{"compound": "BiS3Sb", "space_group": "R3m", "method": "DFT (LDA)", "volume of the unit cell (hexagonal axes) [Å³]": 358.2, "number of atoms in the cell": 15}
{"compound": "Pd4Pt4Sn", "space_group": "I4/mmm", "method": "optPBE-vdW", "volume of the unit cell [Å³]": 290.9, "number of atoms in the cell": 18}
{"compound": "As2BaRuTi", "space_group": "I-4m2", "method": "DFT-PBEsol", "volume of the unit cell (Z = 2) [Å³]": 211.6}
{"compound": "MoNbS6V2", "space_group": "R3", "method": "MACE-MPA-0 (machine-learned potential)", "volume of the unit cell (hexagonal axes, Z = 3) [Å³]": 508.0}